Computed values

Within HSE06 + SOC, CB electrons in BaV2O6 (barium metavanadate) (space group C2/m, no. 12) (remark: The electrons are so heavy that they may hop rather than move in bands, which the calculation assumes) is found to have a Seebeck coefficient at 900 K (doping 1e+18 per cm³) of -901 μV/K, a Seebeck coefficient at 900 K (doping 1e+19 per cm³) of -703 μV/K, a Seebeck coefficient at 900 K (doping 1e+20 per cm³) of -504 μV/K and a Seebeck coefficient at 900 K (doping 1e+21 per cm³) of -304 μV/K.
Within HSE06 + SOC, p-type carriers in RaF2 (radium fluoride) (space group Fm-3m, no. 225) is found to have a Seebeck coefficient at 900 K (doping 1e+18 per cm³) of 890 μV/K, a Seebeck coefficient at 900 K (doping 1e+19 per cm³) of 692 μV/K, a Seebeck coefficient at 900 K (doping 1e+20 per cm³) of 493 μV/K and a Seebeck coefficient at 900 K (doping 1e+21 per cm³) of 295 μV/K.
P-type carriers in ZrLa2S5 (space group Pnma, no. 62) was studied in r2SCAN + SOC, where its Seebeck coefficient at 900 K (doping 1e+18 per cm³) equals 618 μV/K, its Seebeck coefficient at 900 K (doping 1e+19 per cm³) equals 422 μV/K, its Seebeck coefficient at 900 K (doping 1e+20 per cm³) equals 238 μV/K and its Seebeck coefficient at 900 K (doping 1e+21 per cm³) equals 103 μV/K.
P-type carriers in Zn2MgBaF8 (space group P-1, no. 2) was studied in HSE06 + SOC, where its Seebeck coefficient at 900 K (doping 1e+18 per cm³) equals 847 μV/K, its Seebeck coefficient at 900 K (doping 1e+19 per cm³) equals 648 μV/K, its Seebeck coefficient at 900 K (doping 1e+20 per cm³) equals 450 μV/K and its Seebeck coefficient at 900 K (doping 1e+21 per cm³) equals 252 μV/K.
P-type carriers in BiGaNi2Zr2 (space group I-42d, no. 122) was studied in r2SCAN + SOC (remark: The undoped crystal's own electrons and holes change the coefficient by 10 μV/K or more up to 10¹⁹ per cm³ at 600 K and up to 10²⁰ at 900 K, and the second set's often at heavier doping and lower temperature too. Those values, of which some even have their sign reversed, hang on the gap, and on giving electrons and holes the same relaxation time. HSE06 gives these bands a gap of 0.60 eV), where its Seebeck coefficient at 900 K (doping 1e+18 per cm³) equals -182 μV/K, its Seebeck coefficient at 900 K (doping 1e+19 per cm³) equals 13 μV/K, its Seebeck coefficient at 900 K (doping 1e+20 per cm³) equals 357 μV/K and its Seebeck coefficient at 900 K (doping 1e+21 per cm³) equals 190 μV/K.
P-type carriers in InI (indium(I) iodide) (space group Cmcm, no. 63) was studied in HSE06 + SOC, where its Seebeck coefficient at 900 K (doping 1e+18 per cm³) equals 581 μV/K, its Seebeck coefficient at 900 K (doping 1e+19 per cm³) equals 385 μV/K, its Seebeck coefficient at 900 K (doping 1e+20 per cm³) equals 202 μV/K and its Seebeck coefficient at 900 K (doping 1e+21 per cm³) equals 71 μV/K.
Within r2SCAN + SOC, CB electrons in ordered In0.5Al0.5F2 (space group C2/c, no. 15) is found to have a Seebeck coefficient at 900 K (doping 1e+18 per cm³) of -721 μV/K, a Seebeck coefficient at 900 K (doping 1e+19 per cm³) of -522 μV/K, a Seebeck coefficient at 900 K (doping 1e+20 per cm³) of -324 μV/K and a Seebeck coefficient at 900 K (doping 1e+21 per cm³) of -134 μV/K.
Within HSE06 + SOC, p-type carriers in Cs2SiF6 (cesium hexafluorosilicate) (space group Fm-3m, no. 225) (remark: The holes are so heavy that they may hop rather than move in bands, which the calculation assumes) is found to have a Seebeck coefficient at 900 K (doping 1e+18 per cm³) of 943 μV/K, a Seebeck coefficient at 900 K (doping 1e+19 per cm³) of 747 μV/K, a Seebeck coefficient at 900 K (doping 1e+20 per cm³) of 549 μV/K and a Seebeck coefficient at 900 K (doping 1e+21 per cm³) of 351 μV/K.
CB electrons in InCuSiTe4 (space group I-4, no. 82) was studied in HSE06 + SOC, where its Seebeck coefficient at 900 K (doping 1e+18 per cm³) equals -690 μV/K, its Seebeck coefficient at 900 K (doping 1e+19 per cm³) equals -492 μV/K, its Seebeck coefficient at 900 K (doping 1e+20 per cm³) equals -298 μV/K and its Seebeck coefficient at 900 K (doping 1e+21 per cm³) equals -132 μV/K.
Within r2SCAN + SOC, p-type carriers in Mg2YbSb2 (space group P-3m1, no. 164) (remark: The undoped crystal's own electrons and holes change the coefficient by 10 μV/K or more up to 10²¹ per cm³ at 300 K, up to 10²¹ at 600 K and up to 10²¹ at 900 K, and the second set's often at heavier doping and lower temperature too. Those values, of which some even have their sign reversed, hang on the overlap, and on giving electrons and holes the same relaxation time. r2SCAN can close a real gap. HSE06 gives these bands a gap of 0.65 eV; The holes are so heavy that they may hop rather than move in bands, which the calculation assumes) is found to have a Seebeck coefficient at 900 K (doping 1e+18 per cm³) of -81 μV/K, a Seebeck coefficient at 900 K (doping 1e+19 per cm³) of -81 μV/K, a Seebeck coefficient at 900 K (doping 1e+20 per cm³) of -82 μV/K and a Seebeck coefficient at 900 K (doping 1e+21 per cm³) of -91 μV/K.
CB electrons in rock-salt calcium sulfide (space group Fm-3m, no. 225) was studied in HSE06 + SOC, where its Seebeck coefficient at 900 K (doping 1e+18 per cm³) equals -639 μV/K, its Seebeck coefficient at 900 K (doping 1e+19 per cm³) equals -441 μV/K, its Seebeck coefficient at 900 K (doping 1e+20 per cm³) equals -248 μV/K and its Seebeck coefficient at 900 K (doping 1e+21 per cm³) equals -89 μV/K.
P-type carriers in Na4TiO4 (sodium orthotitanate) (space group P-1, no. 2) was studied in r2SCAN + SOC (remark: The holes are so heavy that they may hop rather than move in bands, which the calculation assumes), where its Seebeck coefficient at 900 K (doping 1e+18 per cm³) equals 922 μV/K, its Seebeck coefficient at 900 K (doping 1e+19 per cm³) equals 724 μV/K, its Seebeck coefficient at 900 K (doping 1e+20 per cm³) equals 526 μV/K and its Seebeck coefficient at 900 K (doping 1e+21 per cm³) equals 328 μV/K.